First-principles data

HSE06 hybrid DFT predicts that Al5Ga3N4As4 (Cm) has a volume of the unit cell of 532.9 Å³, a number of formula units Z of 2 and a volume per atom of 16.65 Å³.
r2SCAN meta-GGA gives BaNb2O4 (Cmm2) a volume of the unit cell (Z = 4) of 400.7 Å³.
PET-MAD-S 1.6 (machine-learned potential) predicts that TiSn2N4 (I-42d) has a volume of the unit cell (Z = 4) of 401.6 Å³ and a volume per atom of 14.34 Å³.
DFT (PBE) predicts that CrB-type LuGa has a volume of the unit cell of 179.4 Å³ and a number of formula units Z of 4.
r2SCAN meta-GGA gives AcSb5O12 (R-3m) a volume of the unit cell (hexagonal axes) of 791.1 Å³ and a number of formula units Z of 3.
PET-OMAD-S (machine-learned potential) gives TiNbC2 (P4/mmm) a volume of the unit cell of 41.96 Å³ and a number of formula units Z of 1.
LAK gives PtNi3Al4 (Cmmm) a volume of the unit cell (Z = 2) of 203.4 Å³.
r2SCAN meta-GGA gives TiGeO4 (C2/m) a volume of the unit cell of 262.6 Å³ and a number of atoms in the cell of 24.
DFT (PBE) gives AlB2-type vanadium diboride a volume of the unit cell (3 atoms) of 23.55 Å³ and a volume per atom of 7.849 Å³.
WC gives AgAuIn4 (P4/mmm) a volume of the unit cell of 144.3 Å³ and a number of formula units Z of 1.
PET-OMAD-S (machine-learned potential) predicts that InGa3N3As (P3m1) has a volume of the unit cell of 118.8 Å³, a number of formula units Z of 1 and a volume per atom of 14.85 Å³.
r2SCAN meta-GGA gives Ti2Pt3Cu3 (R32) a volume of the unit cell (hexagonal axes) of 343.0 Å³ and a number of atoms in the cell of 24.
rev-vdW-DF2 gives Pb3NbPO8 (R3m) a volume of the unit cell (hexagonal axes) of 583.7 Å³ and a number of formula units Z of 3.
LAK predicts that Pb3Ti2SnO9 (Cm) has a volume of the unit cell (30 atoms) of 402.5 Å³ and a volume per atom of 13.42 Å³.
DFT (PBE) predicts that quartz-type aluminum arsenate has a volume of the unit cell (Z = 3) of 262.8 Å³.
PET-OMat-S (machine-learned potential) predicts that Cu2SiTe2S (Cm) has a volume of the unit cell (12 atoms) of 279.5 Å³ and a volume per atom of 23.29 Å³.